At the r²SCAN level, ordered NiSe0.75S0.25 in Pmn21 shows an energy above hull (E_hull) of 54 meV per atom, a cohesive energy of 3.97 eV per atom, a D(EF) of 0.68 per eV per atom, a bare Sommerfeld coefficient of 3.20 mJ/(mol K²) and a mass per unit volume of 6.38 g/cm^3.
According to r²SCAN, ScB2C2 in Pbam has a 300 K bulk modulus of 168 GPa, a constant-pressure heat capacity at 300 K of 67.5 J/(mol K), a heat capacity per unit mass at 300 K of 0.744 J g⁻¹ K⁻¹ and an electronic specific heat Cel of 0.5 J/(mol K).
At the r²SCAN+rVV10 level, LiNb2Se4 in P-3m1 shows an energy above hull (E_hull) of 19 meV per atom, a cohesive energy of 4.86 eV per atom, a D(EF) of 0.49 per eV per atom, a bare Sommerfeld coefficient of 7.98 mJ/(mol K²) and a mass per unit volume of 6.13 g/cm^3.
At the r²SCAN+rVV10 level, a-Ge0.47Te0.22Se0.31 (remark: a learned potential made the glass) shows a vibrational contribution to the entropy at 300 K of 5.11 k_B per atom and a ZPVE of 24.0 meV per atom.
At the r²SCAN level, CdSO4·H2O in P21/c shows a phonon contribution to the entropy (T = 50 K) of 17.1 J/(mol K), a phonon contribution to the entropy (T = 100 K) of 48.6 J/(mol K), a phonon contribution to the entropy (T = 200 K) of 105.3 J/(mol K), a phonon contribution to the entropy (T = 298 K) of 151.2 J/(mol K), a phonon contribution to the entropy (T = 600 K) of 258.3 J/(mol K) and a phonon contribution to the entropy (T = 1000 K) of 353.7 J/(mol K). When it is measured, the standard entropy is 154 J/(mol K) for CdSO4(H2O) (monoclinic, 298 K).
At the r²SCAN+U level, CrO12Re2Sr4 in R-3m shows an energy above hull (E_hull) of 0.0 meV per atom, a D(EF) of 0.20 per eV per atom, a bare Sommerfeld coefficient of 8.9 mJ/(mol K²), a mass per unit volume of 6.87 g/cm^3 and a formation energy per atom including spin-orbit coupling of -2.667 eV per atom.
At the PET-OMAD-S (machine-learned potential) level, Al2TaTi in Pmmm shows a lowest zone-center optical phonon frequency (negative if imaginary) of 85.77 cm-1, an average linear thermal expansion coefficient at 300 K of 8.029 ppm/K, a mean Gruneisen parameter ⟨γ⟩ (300 K) of 1.327, a Cp(300 K) of 90.56 J/(mol K) and an entropy (298.15 K) of 104.56 J/(mol K).
At the r²SCAN+rVV10 level, Ba3Bi3Ge2 in C2/m shows an energy above hull (E_hull) of 73 meV per atom, a cohesive energy of 3.57 eV per atom, a D(EF) of 0.40 per eV per atom, a bare Sommerfeld coefficient of 7.60 mJ/(mol K²), a mass per unit volume of 7.00 g/cm^3 and a formation energy per atom including spin-orbit coupling of -0.771 eV per atom.